compound & symmetry & theory & energy above hull (E$_{hull}$) [meV atom⁻¹] & atomisation energy per atom [eV/atom] & density of states at the Fermi level [per eV per atom] & Sommerfeld constant without mass enhancement [mJ/(mol K²)] & theoretical density [g/cm³] \\
\hline
hexagonal SrScZn$_4$ & No. 191 & r2SCAN meta-GGA & 0.0 & 2.33 & 0.45 & 6.42 & 5.24 \\